First-principles data

r2SCAN gives Ba2CaRhO6 (Fm-3m) a distance to the next valence band of its spin of 0.12 eV.

r2SCAN gives LiCm(CN2)2 (P21/m) a distance to the next valence band of its spin of 0.15 eV.

r2SCAN gives SrAg3F6 (Cmmm) a distance to the next valence band of its spin of 0.06 eV.

r2SCAN+rVV10 gives Ce4RuAt5 (C2/m) a distance to the next valence band of its spin of 0.17 eV.